DFT results

* beta-hafnium molybdate, Ta<sub>Hf</sub> center, site fraction 1/4: DFT-r2SCAN (remark: doubtful) substitution energy 2.70 eV
* Ca2AgZn2P3 [P63/mmc], S substituting for P (4-fold site), 1 in 18: r²SCAN+D3(BJ) substitution energy -0.28 eV
* tetragonal ZnNiPtHf [I-4m2, tetragonal], Sc<sub>Hf</sub> center, site fraction 1/8: DFT-r2SCAN substitution energy -0.27 eV
* hexagonal AlTiLa<sub>3</sub>S<sub>7</sub> [P6<sub>3</sub>, hexagonal], Br<sub>S</sub> center (site 3 of 3), site fraction 1/14: MACE-MPA-0 (machine-learned potential) (remark: doubtful: it relaxed to a cell whose proportions differ from the given one's by over 8%) substitution energy 0.53 eV